NaSbF6 (space group Fm-3m) was studied in PBEsol, where its volume of the conventional unit cell (Z = 4) equals 598.5 Å³.
Within rSCAN, wurtzite SiGe (space group P63mc, No. 186) is found to have a volume of the conventional unit cell of 85.55 Å³ and a number of formula units Z of 2.
BaMg4La (space group F-43m) was studied in PET-OMat-S (machine-learned potential), where its volume of the conventional unit cell equals 740.4 Å³, its number of atoms in the cell equals 24 and its volume per atom equals 30.85 Å³.
SrSnO3 (space group Imma, No. 74) was studied in MS-B86bl, where its volume of the conventional unit cell equals 273.8 Å³, its number of atoms in the cell equals 20 and its volume per atom equals 13.69 Å³.
Cs2RbBiCl6 (space group Fm-3m) was studied in PBEsol, where its volume of the conventional unit cell (40 atoms) equals 1506 Å³.
Sr8Pd2N (space group C2/m, No. 12) was studied in r2SCAN+rVV10, where its volume of the conventional unit cell equals 815.1 Å³ and its number of formula units Z equals 2.
Within EAM (force field), Mg2Pd (space group P-3m1, No. 164) is found to have a volume of the conventional unit cell of 116.4 Å³ and a number of atoms in the cell of 6.
Within r2SCAN, Ac3Ir (space group R3m) is found to have a volume of the conventional unit cell (hexagonal axes) of 488.8 Å³, a number of formula units Z of 3 and a volume per atom of 40.73 Å³.